Formula & Space group & Functional & ΔH$_{f}$ [eV per atom] \\
\hline
tetragonal SnCrF$_{4}$ & I4$_{1}$md & r²SCAN+U & -2.4 \\